Crystal; Symmetry; Theory; Result; expt.
indium arsenide InAs; -; r2SCANh; "C33 87.7 GPa; C44 40.0 GPa; C66 40.0 GPa"; C44 = 39.6 GPa (single crystal, 300 K)
C15 HfV2; Fd-3m; r2SCANh; "C33 214 GPa; C44 50.1 GPa; C66 78.6 GPa"; C44 = 17 GPa (Laves C15, 200 K)
calcium rhodium phosphide Ca₂Rh₃P; R3̄m, No. 166; HSE06; "C33 225.7 GPa; C44 35.64 GPa; νH 0.320; aggregate compressional wave velocity VP 5.436 km s⁻¹; aggregate shear-wave velocity VS 2.798 km s⁻¹; ΘD (elastic) 365.5 K"; -
potassium tantalum oxide KTaO₂; P6₃/mmc, No. 194; r2SCAN; "C33 309.9 GPa; C44 77.36 GPa; νH 0.237; aggregate compressional wave velocity VP 6.021 km s⁻¹; aggregate shear-wave velocity VS 3.535 km s⁻¹; ΘD (elastic) 501.4 K"; -
Zr₄InO₂S; P6̄m2, No. 187; PBEsol; "C33 242.7 GPa; C44 100.4 GPa; νH 0.293; aggregate compressional wave velocity VP 5.994 km s⁻¹; aggregate shear-wave velocity VS 3.244 km s⁻¹; ΘD (elastic) 432.1 K"; -
NbCu₂ intermetallic; I4/mmm, No. 139; HSEsol; "C33 213.8 GPa; C44 101.5 GPa; νH 0.361; aggregate compressional wave velocity VP 5.106 km s⁻¹; aggregate shear-wave velocity VS 2.380 km s⁻¹; ΘD (elastic) 335.2 K"; -
ordered LaP₀.₅Sb₀.₅; P4/mmm, No. 123; HSE06; "C33 151.8 GPa; C44 28.87 GPa; νH 0.240; aggregate compressional wave velocity VP 4.552 km s⁻¹; aggregate shear-wave velocity VS 2.663 km s⁻¹; ΘD (elastic) 278.8 K"; -
Mg₃Sc₄Al intermetallic; P4/mmm, No. 123; PBEsol; "C33 68.44 GPa; C44 67.38 GPa; νH 0.261; aggregate compressional wave velocity VP 6.117 km s⁻¹; aggregate shear-wave velocity VS 3.479 km s⁻¹; ΘD (elastic) 413.6 K"; -